Simulation summary

r2SCAN predicts that tetragonal Fe<sub>2</sub>IrAl<sub>3</sub> in No. 123 has a D(E<sub>F</sub>) with spin-orbit interaction of 0.42 per eV per atom and an atomisation energy per atom including spin-orbit effects of 4.86 eV per atom.
r2SCAN predicts that rhombohedral AuTi<sub>3</sub>S<sub>6</sub> in No. 148 has an interband part of Im ε(ω) at a photon energy of 0.5 eV of 12, an interband part of Im ε(ω) at a photon energy of 0.75 eV of 8.4, an interband part of Im ε(ω) at a photon energy of 1 eV of 12, an interband part of Im ε(ω) at a photon energy of 1.25 eV of 14, an interband part of Im ε(ω) at a photon energy of 1.5 eV of 15 and an interband part of Im ε(ω) at a photon energy of 2 eV of 8.2.
r2SCAN gives tetragonal Sr<sub>2</sub>Pt<sub>3</sub>AgAl<sub>4</sub> in No. 115 a D(E<sub>F</sub>) with spin-orbit interaction of 0.52 per eV per atom.
r²SCAN+U gives Rb3CeBr6 in P21/c a V/N of 41 Å³ per atom.
PBEsol gives monoclinic Rb<sub>2</sub>PdCd<sub>2</sub>Cl<sub>8</sub> in No. 12 a mean clamped-ion dielectric constant of 3.545 and a direction-averaged n(0) of 1.883.
r²SCAN+rVV10 predicts that the Ag<sub>2</sub>SiO<sub>3</sub>(011) (P2<sub>1</sub>2<sub>1</sub>2<sub>1</sub>)/ScNiBi(110) (F-43m) interface has an ideal work of separation of 2.34 J m-2, a d<sub>min</sub> (film–substrate) of 2.05 Å and an interface dipole potential step ΔV of 0.462 eV.
r2SCAN predicts that cubic Y<sub>6</sub>Pt<sub>13</sub>Al<sub>4</sub> in No. 229 has an average QTAIM atomic volume of Y of 14.4 Å³, an average QTAIM atomic volume of Pt of 24.1 Å³ and an average QTAIM atomic volume of Al of 6.7 Å³.
PBEsol+SOC predicts that cubic HfFe<sub>4</sub>Pt in No. 216 (spins up-up-down-down) has an electronic density of states near the Fermi level (within about 0.2 eV) of 1.678 states/eV per atom, a maximum local spin moment of 1.523 μ_B, a largest orbital moment magnitude on any atom of 0.040 μ_B and a ΔE vs. the FM-start solution of 185.1 meV per Fe atom.
r2SCAN predicts that the (10-10) facet of trigonal Hf<sub>2</sub>ZrC<sub>3</sub> in No. 164 (terminated by half a layer of ZrC over HfC) has a surface energy γ of 3.5 J m-2.
HSE06 gives a defect pair of boron replacing aluminum and a nitrogen self-interstitial in wurtzite aluminium nitride in No. 186 (remark: the host may rearrange around B_Al–N_i(-3); B_Al–N_i(-3) may not be converged) a binding energy (n-type limit, E<sub>F</sub> = E<sub>c</sub>, energy cost of separating the pair) of 1.51 eV.
r2SCAN gives tetragonal CaLa<sub>4</sub>Zn<sub>5</sub> in No. 123 an unscreened Drude plasma frequency ħω_p of 3.69 eV, a smallest principal Drude plasma energy ħω_p of 3.24 eV, a lowest plasmon energy ħω_pl of 11.65 eV, a −ε′/ε″ (633 nm) of 0.29, a solar absorptance of an opaque sample of 36 % and a daylight transmittance of a 10 nm film of 23 %.
HSE06 gives an aluminum-site vacancy in monoclinic InAlTe<sub>3</sub> in No. 9 a (-2/-3) charge transition level above the VBM of 1.36 eV and a (-2/-3) charge transition level below the CBM of 0.25 eV.
r2SCAN gives titanium tin carbide MAX phase a calculated band gap E<sub>g</sub> of 0.0 eV.
PBEsol predicts that tetragonal Zr<sub>2</sub>ZnGa in No. 123 has a softest optical mode frequency at q = 0 (negative if unstable) of 119.9 cm^-1.
r²SCAN with HSE06 band edges gives a tantalum interstitial in tetragonal zirconium oxide in No. 137 (remark: further charges may be stable) a (+5/+3) charge transition level above the VBM of 3.40 eV, a (+5/+3) charge transition level below the CBM of 2.31 eV, a (+3/+1) charge transition level above the VBM of 3.61 eV and a (+3/+1) charge transition level below the CBM of 2.09 eV.
r2SCAN gives orthorhombic ZrRhPtAu in No. 47 an average partial charge on zirconium by Bader partitioning of 1.88 e, an average partial charge on rhodium by Bader partitioning of -0.47 e, an average partial charge on platinum by Bader partitioning of -0.81 e and an average partial charge on gold by Bader partitioning of -0.59 e.